Calculations on TaRu₂Rh in P4/mmm with r²SCAN yield an EFG Vzz (Ta) of -1.48 ×10²¹ V/m², a tantalum electric field gradient (EFG) asymmetry parameter of 0.00, a magnitude of e²qQ/h at the Ta site of 113 MHz, a highest-frequency Ta NQR line of 24.3 MHz, an EFG Vzz (Ru) of -1.34 ×10²¹ V/m² and a ruthenium electric field gradient (EFG) asymmetry parameter of 0.23.
With r2SCAN+rVV10, we obtain for CsNaAg2Po2 in P-3m1 an EFG Vzz (Cs) of -3.99 ×10²¹ V/m², a cesium electric field gradient (EFG) asymmetry parameter of 0.00, a magnitude of e²qQ/h at the Cs site of 0.331 MHz, a highest-frequency Cs NQR line of 0.071 MHz, an EFG Vzz (Na) of 0.30 ×10²¹ V/m² and a sodium electric field gradient (EFG) asymmetry parameter of 0.00.